* vanadium manganese germanide V12MnGe3 (Pmmm): r²SCAN unit cell volume (Z = 1) 210.4 Å³, volume per atom 13.15 Å³
* Nb2Cu intermetallic (P4/mmm): PBE conventional cell volume (3 atoms) 54.49 Å³
* vanadium fluoride VF4 (P21/c): r²SCAN conventional cell volume (10 atoms) 127.6 Å³
* Re5Fe3 intermetallic (Cmmm): PBEsol conventional cell volume 206.4 Å³, number of atoms in the cell 16, volume per atom 12.90 Å³